{"compound": "tetragonal Pt5Au", "space_group": "P4/mmm, No. 123", "method": "DFT-PBEsol", "lowest zone-center optical phonon frequency (negative if imaginary) [1/cm]": 47.18}